Simulation summary

## CdMgO₄Zn₂ (space group P3m1)
LDA results
cell volume: 97.97 Å³
number of formula units Z: 1

## ordered SnSe₁.₂₅S₀.₇₅ (space group P1)
LDA results
cell volume: 329.5 Å³
number of atoms in the cell: 12

## CdNiS₂ (space group P3m1)
LDA results
remark: doubtful: it relaxed to a cell whose proportions differ from the given one's by over 8%
cell volume (Z = 1): 74.95 Å³

## ordered Zn₂Ge₀.₅Si₀.₅O₄ (space group I4̄)
LDA results
cell volume: 312.3 Å³
number of atoms in the cell: 28

## Cu₂F₄O₂Ru (space group C2/m)
r²SCAN results
cell volume: 253.8 Å³
number of formula units Z: 2

## Mg2Zn3S3O2 (space group P1)
r2SCAN+D3(BJ)-ATM results
cell volume: 163.2 Å³
number of formula units Z: 1
volume per atom: 16.32 Å³

## hexagonal B₂Nb
SevenNet-l3i5 (machine-learned potential) results
cell volume: 28.15 Å³
number of formula units Z: 1
volume per atom: 9.384 Å³

## ordered AuIn₀.₅Al₀.₅Te₂ (space group I4̄)
PBEsol results
cell volume (16 atoms): 496.2 Å³

## Au₃TaTe₄ (space group P4̄3m)
PBEsol results
cell volume: 238.6 Å³
number of formula units Z: 1

## Ba₂BiSbZn (space group Cmc2₁)
PBEsol results
cell volume: 719.1 Å³
number of atoms in the cell: 20
volume per atom: 35.95 Å³

## CaCu₂Ga₂ (space group I4/mmm)
r²SCAN results
cell volume: 176.1 Å³
number of atoms in the cell: 10

## TaVN2 (space group P-6)
r²SCAN results
cell volume (Z = 3): 125.4 Å³